Simulation summary

With r2SCAN+U, we obtain for monoclinic Hg3NpSe2Cl6 [C2/m] an opposite-spin valence band edge below the VBM of 0.31 eV and an absolute difference between majority- and minority-spin CBM energies of 0.00 eV.
Calculations on monoclinic FrNp2O7 [P2/m] with HSE yield a computed smallest direct band-gap energy E_g,dir of 0.49 eV.
Calculations on hexagonal CaAl12O19 [P6_3mc] (at 300 K) with r²SCAN yield a lattice heat conductivity of 3.2 W/mK, an isotopically pure κ_ph of 3.2 W/mK, a lattice thermal conductivity including grain-boundary scattering (100 nm grains) of 3.1 W/mK, a lattice thermal diffusivity of 1.1 mm²/s, a constant-volume heat capacity of 2.93 MJ/(m³ K) and a heat-capacity-weighted anharmonic linewidth (% of frequency) of 2.8.
Calculations on conduction electrons in tetragonal Cs2UO4 [I4/mmm] with HSE06+SOC yield a 900 K Seebeck coefficient when doped to 1e+18 carriers per cubic centimeter of -741 μV K⁻¹, a 900 K Seebeck coefficient when doped to 1e+19 carriers per cubic centimeter of -542 μV K⁻¹, a 900 K Seebeck coefficient when doped to 1e+20 carriers per cubic centimeter of -346 μV K⁻¹ and a 900 K Seebeck coefficient when doped to 1e+21 carriers per cubic centimeter of -165 μV K⁻¹.
Calculations on orthorhombic Mg2PN3 [Cmc2_1] with r²SCAN yield a relative change in cell parameter a (%) for a relative volume change of 1% of 0.26, a percent change in lattice parameter b per 1% change in volume of 0.24 and a percent change in lattice parameter c per 1% change in volume of 0.49.
Calculations on tetragonal CdGeBi2 [I-42d] with OFR2 yield a density of states within about 0.2 eV of the Fermi energy of 0.086 states/eV per atom.
Calculations on orthorhombic Ca2ZrSe4 [Pbam] with r2SCAN+rVV10 and r2SCAN yield a Frohlich constant for electrons of 2.55, an electron polaron binding energy E_p of 60 meV, a hole polaron coupling constant (Froehlich alpha) of 2.33 and a hole polaron binding energy of 54 meV.
Calculations on the (0001) surface plane of hexagonal MgHfS2 [P6_3/mmc] with r²SCAN yield a surface energy per unit area of 1.14 J m-2.